According to Boltzmann transport at a constant relaxation time (r2SCAN's bands fitted to HSE06's, with spin-orbit coupling), Cs<sub>3</sub>GeTe<sub>3</sub> (C2/c, monoclinic) has a maximum n-type power factor at 600 K (τ = 10 fs) of 11.1 μW/(cm K²), a best-axis power factor S²σ at optimal electron doping at 600 K for a relaxation time of 10 fs of 15.9 μW/(cm K²), a p-type PF_max (600 K, τ = 10 fs) of 5.5 μW/(cm K²), a p-type PF_max (best axis, 600 K, τ = 10 fs) of 9.4 μW/(cm K²), an electron conductivity effective mass at n = 10²¹ cm⁻³ and 600 K of 2.06 m_e and a S (n-type, 10²¹ cm⁻³, 600 K, constant τ) of -29 μV K⁻¹.